crystal, symmetry, theory, volume of the conventional unit cell (6 atoms) [Å³]
LaRhGe, P4/nmm, DFT (r2SCAN), 132.2